Crystal  Method  Result
film of TiSi2(021) [Cmcm] on Bi(0001) [R-3m]  r2SCAN+rVV10  interface separation energy 0.83 J/m^2; shortest interatomic distance across the interface 2.86 Å; contact potential difference Φ(TiSi2) − Φ(Bi) 0.86 eV
Au(111)/W5Si3(101) (W5Si3 structure) interface  r2SCAN+rVV10  work of interfacial separation per unit area 2.75 J/m^2; W_adh (upper limit 2 × metal surface energy) 2.45 J/m^2; equilibrium wetting angle θ_eq 0 degrees; interface distance d_int 2.02 Å